We ran HSE on the (110) surface of Cd2OSe in I-42d (ending in Cd over OSe, from the bulk band edges) and found that its E_vac − E_CBM is 5.28 eV.
When TiCo6Ge6 in P6/mmm, no. 191 is calculated with r²SCAN, the calculated band-gap energy is 0.00 eV.
When Sc3Hf4 in P63/m, no. 176 is calculated with r²SCAN, the N_3d(EF) of Sc in states/(eV·Sc atom) is 1.08 and the N_5d(EF) of Hf in states/(eV·Hf atom) is 0.81.
We ran r²SCAN on WRu2Os in Cmcm, no. 63 and found that its bulk modulus B is 354 GPa.
When Ba2TiSe3S in Immm, no. 71 is calculated with r2SCAN with spin–orbit coupling (remark: The undoped crystal's own electrons and holes change the coefficient by 10 μV/K or more up to 10²⁰ per cm³ at 300 K, up to 10²⁰ at 600 K and up to 10²¹ at 900 K, and the second set's often at heavier doping and lower temperature too. Those values, of which some even have their sign reversed, hang on the gap, and on giving electrons and holes the same relaxation time. r2SCAN usually makes a gap too narrow. HSE06 gives these bands a gap of 0.36 eV), the intrinsic σ/τ along the a axis at 300 K is 4.3 ×10¹⁸ per Ω m s, the intrinsic σ/τ along the a axis at 600 K is 10 ×10¹⁸ per Ω m s, the intrinsic σ/τ along the a axis at 900 K is 16 ×10¹⁸ per Ω m s, the intrinsic b-axis conductivity per unit relaxation time (σb/τ) at T = 300 K is 3.4 ×10¹⁸ per Ω m s, the intrinsic b-axis conductivity per unit relaxation time (σb/τ) at T = 600 K is 8.3 ×10¹⁸ per Ω m s and the intrinsic b-axis conductivity per unit relaxation time (σb/τ) at T = 900 K is 14 ×10¹⁸ per Ω m s.
We ran r²SCAN on AuGaO2 in R-3m, no. 166 (at a temperature of 300 K) and found that its a-axis κph within one 100 nm crystallite is 13 W/m-K, its κL along b in a single 100 nm grain is 13 W/m-K and its κL along c in a single 100 nm grain is 12 W/m-K.
When WPd5Au4 in P4/mmm, no. 123 is calculated with r²SCAN, the N_5d(EF) of W in states/(eV·W atom) is 0.92, the N_4d(EF) of Pd in states/(eV·Pd atom) is 0.47 and the N_5d(EF) of Au in states/(eV·Au atom) is 0.13.
We ran r2SCAN with spin–orbit coupling on holes in MgHfF6 in Fm-3m, no. 225 and found that its thermopower S with 1e+18 carriers/cm³ at 300 K is 826 uV/K, its thermopower S with 1e+19 carriers/cm³ at 300 K is 628 uV/K, its thermopower S with 1e+20 carriers/cm³ at 300 K is 429 uV/K and its thermopower S with 1e+21 carriers/cm³ at 300 K is 232 uV/K.
When electrons in rock-salt SnTe in Fm-3m is calculated with HSE06 with spin–orbit coupling, the thermopower S with 1e+18 carriers/cm³ at 300 K is -119 uV/K, the thermopower S with 1e+19 carriers/cm³ at 300 K is -182 uV/K, the thermopower S with 1e+20 carriers/cm³ at 300 K is -101 uV/K and the thermopower S with 1e+21 carriers/cm³ at 300 K is -52 uV/K.
When a neutral Bi vacancy defect in BiTeO4 in C2, no. 5 (Wyckoff 4c, x = 0.23, y = 0.51, z = 0.1, bismuth-rich) is calculated with r²SCAN, the formation energy before geometry optimization is 8.35 eV and the ΔM_tot is 1 Bohr magnetons.
We ran r2SCAN+rVV10 on Pd(IO3)2 in Pbca, no. 61 and found that its in-plane conduction-band effective mass is 1.5 mₑ, its density of states effective mass for electrons is 3.3 mₑ, its effective density of states for electrons at T = 300 K is 1.5e+20 cm⁻³, its gap to the next-higher conduction band is 0.00 eV, its mh is 4.0 mₑ and its in-plane effective mass of holes is 2.7 mₑ.
We ran HSE on a (010) film of Bi5Sb7 (approximately 13 Å in thickness, {11-20}-oriented with respect to the parent hexagonal axes) and found that its calculated band-gap energy is 0.30 eV.
We ran GGA-PBEsol on CrTeO6 in P4/mmm, no. 123 and found that its average volume per atom is 12.6 A^3/atom.
When ReTeSe in P-1, no. 2 is calculated with HSE, the calculated smallest direct band-gap energy Eg,dir is 1.38 eV and the calculated band gap with SOC is 1.13 eV.
We ran HSE on LiSrGdSe3 in C2/m and found that its calculated smallest direct band-gap energy Eg,dir is 2.34 eV.
When Mg2MoO4 in P4122, no. 91 (at a temperature of 300 K) is calculated with r2SCAN+U, the median mean free path (MFP) of heat-conducting phonons is 96 nm, the median speed of heat-carrying phonons is 3.7 km s⁻¹ and the thermal-conductivity-weighted median phonon lifetime is 22 ps.
When ScHf2Co in Pnma is calculated with r²SCAN, the mean imaginary part of the interband dielectric function from 800 to 2500 nm is 38.
We ran r²SCAN on Sc4Pt12B in Im-3m, no. 229 and found that its modulus of rigidity is 82 GPa and its E-modulus is 218 GPa.
We ran r2SCAN+U on MnIn2SnO6 in R-3, no. 148 and found that its modulus of rigidity is 56.4 GPa, its E-modulus is 146 GPa, its Poisson ratio (ν) is 0.29, its mass density is 6.35 g/cm³, its modulus of hydrostatic compression is 101 GPa and its universal anisotropy index A^U is 1.5.
We ran r²SCAN on alpha-Si3N4 and found that its energy above the convex hull is 0.0 meV per atom, its cohesive energy is 6.02 eV/atom and its mass density is 3.19 g/cm³. In the lab, it shows a cohesive energy of 3993.2 kJ/mol, or 5.9124 eV per atom (α) and a density of 3.19 g/cm³ (α, powder, X-ray density, X-ray diffraction).
When Sc2TiZn6 in P6/mmm is calculated with r²SCAN, the magnitude of CQ(Ti) is 23.9 MHz, the highest Ti NQR frequency is 5.13 MHz, the EFG Vzz (Zn) is 6.70 ×10²¹ V/m², the Zn-site field-gradient asymmetry parameter is 0.03, the magnitude of CQ(Zn) is 19.8 MHz and the highest Zn NQR frequency is 5.93 MHz.
We ran r²SCAN on Ba4YCu3O9 in Pm-3n and found that its imaginary dielectric function ε2 (interband only) at 0.5 eV is 0.79, its imaginary dielectric function ε2 (interband only) at 0.75 eV is 0.26, its imaginary dielectric function ε2 (interband only) at 1 eV is 0.42, its imaginary dielectric function ε2 (interband only) at 1.25 eV is 0.89, its imaginary dielectric function ε2 (interband only) at 1.5 eV is 1.0 and its imaginary dielectric function ε2 (interband only) at 2 eV is 0.78.
We ran r2SCAN+rVV10 on CaC2O4·3H2O in P-1 and found that its in-plane conduction-band effective mass is 9.7 mₑ, its density of states effective mass for electrons is 11 mₑ, its effective density of states for electrons at T = 300 K is 9.4e+20 cm⁻³, its gap to the next-higher conduction band is 0.19 eV, its mh is 25 mₑ and its in-plane effective mass of holes is 30 mₑ.
We ran r2SCAN+U and HSE06 on CaLaFeWO6 in P1, no. 1 (remark: signs depend on the cell's orientation) and found that its piezoelectric charge coefficient d11 is 0.9 pC/N, its piezoelectric charge coefficient d12 is -1.5 pC/N, its piezoelectric charge coefficient d13 is -0.4 pC/N, its piezoelectric charge coefficient d14 is -1.8 pC/N, its piezoelectric charge coefficient d15 is 1.6 pC/N and its piezoelectric charge coefficient d16 is -0.6 pC/N.
When SnBrI3 in P21, no. 4 is calculated with EV93, the mean clamped-ion dielectric constant is 4.567 and the polarization-averaged long-wavelength refractive index is 2.137.
When the (131) surface of V3FeNi2Si3 in Amm2 is calculated with r²SCAN, the E_surf is 2.23 J/m2.
We ran r2SCAN+rVV10 on Tl8SI3Cl3 in R-3m, no. 166 and found that its centroid of the occupied I 5p PDOS (E_VBM = 0) is -1.83 eV, its n(Cl 3p) per atom summed over filled states is 5.4 and its centroid of the occupied Cl 3p PDOS (E_VBM = 0) is -2.83 eV.
When PtS in P42/mmc is calculated with r2SCAN0, the calculated band-gap energy is 2.58 eV. Experiment gives it an optical gap of 0.8 eV (300 K, direct).
We ran r²SCAN on KPbPdF6 in Imma and found that its energy above the convex hull is 49 meV per atom, its cohesive energy is 3.66 eV/atom, its mass density is 4.98 g/cm³ and its heat of formation with spin-orbit effects included is -2.171 eV/atom.
We ran r2SCAN with HSE06 band edges on Nb on Hf's site in CuScHfS4 in Imma and found that its zero-phonon line (ZPL) for hole capture at q = 0 is 0.61 eV, its relaxation energy for hole capture in charge state 0 is 0.20 eV, its ⟨ħω⟩ (h⁺ capture, initial q = 0) is 34 meV, its lower limit of the Huang-Rhys parameter for hole capture at q = 0 is 6.0, its classical barrier ΔEb for non-radiative hole capture in the 0 charge state is 0.21 eV and its PL peak position for radiative hole capture by the 0 charge state is 0.41 eV.
We ran r2SCAN+rVV10 on Cu5InTe4 in Cm and found that its mass density is 6.82 g/cm³, its decomposition energy ΔEd (compound minus competing phases) is 57 meV per atom, its cohesive energy is 3.45 eV/atom and its electronic DOS g(EF) is 0.14 per eV per atom.
We ran r2SCAN with spin–orbit coupling on Ba3MgPtO6 in R-3c, no. 167 and found that its SOC-induced valence-band spin splitting is 0.00 meV, its valence-band spin-splitting constant is 0.00 eV Å, its conduction-band spin splitting Δc is 0.00 meV and its linear spin-splitting coefficient of the conduction band is 0.00 eV Å.